Bi2Te3-type In2Te3, Sn-on-In substitution (SnIn), 1 out of 14 by LDA -> average DOS within approximately ±0.4 eV of the Fermi level 0.390 states/eV per atom
tetragonal Sc6C2Bi3 (I4/mmm) by r2SCAN -> average DOS within approximately ±0.4 eV of the Fermi level 0.358 states/eV per atom
SnGe11 (Pmm2), neutral Li interstitial, 24-atom cell by MS0 -> average DOS within approximately ±0.4 eV of the Fermi level 0.204 states/eV per atom
HfAuAl (P31m) by MS-PBEl -> average DOS within approximately ±0.4 eV of the Fermi level 0.465 states/eV per atom
tetragonal Mo2IrRu5Al4 (I4/mmm) by LDA -> average DOS within approximately ±0.4 eV of the Fermi level 0.488 states/eV per atom
monoclinic VSn2TaSe8 (P2/m), Bi-on-Se substitution (Bi_Se) (next to 1 Sn and 2 Ta), 1 out of 16 by r²SCAN+D3(BJ) -> average DOS within approximately ±0.4 eV of the Fermi level 0.308 states/eV per atom, spin polarization around the Fermi energy 33.52 %, net spin magnetisation per cell 3.706 μ_B, maximum local spin moment 1.678 μ_B
Ta2GaC MAX phase (P63/mmc), As-on-Ga substitution (AsGa), 1 out of 8 by LDA -> average DOS within approximately ±0.4 eV of the Fermi level 0.394 states/eV per atom
TaIr2 (Pnma) by HISS -> average DOS within approximately ±0.4 eV of the Fermi level 0.296 states/eV per atom
trigonal SnZr3STe7 (P3m1), -3.6% biaxial strain parallel to (0001) by LDA -> average DOS within approximately ±0.4 eV of the Fermi level 0.422 states/eV per atom
monoclinic Sc3BiSbTe (P2/c), 2/2 SL by HSE06 -> average DOS within approximately ±0.4 eV of the Fermi level 0.329 states/eV per atom
monoclinic Au4In2Sb (P21/m), neutral Au monovacancy (VAu) (8-fold site), calculated in a cell of 28 atoms by PBEsol -> average DOS within approximately ±0.4 eV of the Fermi level 0.404 states/eV per atom
orthorhombic Y2Ir4NiGa3 (C222), Rh-on-Ir substitution (RhIr) (site 1 of 3), 1 out of 12 by PBEsol -> average DOS within approximately ±0.4 eV of the Fermi level 0.654 states/eV per atom
tetragonal Sr2CaZn3Sn4 (P-4m2), neutral Sn monovacancy (VSn) (site 1 of 3), calculated in a cell of 30 atoms by r²SCAN+rVV10 -> average DOS within approximately ±0.4 eV of the Fermi level 0.265 states/eV per atom
monoclinic WAuSe4 (P2/m), at the lattice parameters of CrAuSe4 by HSE03 -> average DOS within approximately ±0.4 eV of the Fermi level 0.361 states/eV per atom
Pt10PbSi (Pmmm) by r2SCAN -> average DOS within approximately ±0.4 eV of the Fermi level 0.738 states/eV per atom, G_VRH 41.10 GPa, Young's modulus (Voigt–Reuss–Hill average) 116.3 GPa, Hill-averaged Poisson ratio 0.415, polycrystalline longitudinal sound velocity 3.829 km/s, vt (polycrystal) 1.459 km/s
orthorhombic SnSb (Pmna), 2/2 SL by LDA -> average DOS within approximately ±0.4 eV of the Fermi level 0.461 states/eV per atom
hexagonal Ti6NbAlC4 (P-6m2) by r²SCAN+D3(BJ)-ATM+SOC -> average DOS within approximately ±0.4 eV of the Fermi level 0.446 states/eV per atom
orthorhombic Y4Pd3Ge (Pmm2) by HSE06 -> average DOS within approximately ±0.4 eV of the Fermi level 0.555 states/eV per atom
tetragonal HfTa2Mo3C6 (P4/mmm) by r2SCAN -> average DOS within approximately ±0.4 eV of the Fermi level 0.438 states/eV per atom
orthorhombic La2Ir3ZnGe4 (C222) by r2SCAN -> average DOS within approximately ±0.4 eV of the Fermi level 0.557 states/eV per atom
MAX-phase Ti2GaN, C-on-N substitution (CN), 12.5% C-doped by WC -> average DOS within approximately ±0.4 eV of the Fermi level 0.428 states/eV per atom
monoclinic Pt4SSe4Te3 (Cm) by r2SCAN -> average DOS within approximately ±0.4 eV of the Fermi level 0.263 states/eV per atom
hexagonal Zr5ZnSn3 (P63/mcm), Hg-on-Zn substitution (HgZn), 1 out of 4 by MS-B86bl -> average DOS within approximately ±0.4 eV of the Fermi level 0.722 states/eV per atom
Sr2Al2Sn3 (C2/m) by PBEsol -> average DOS within approximately ±0.4 eV of the Fermi level 0.422 states/eV per atom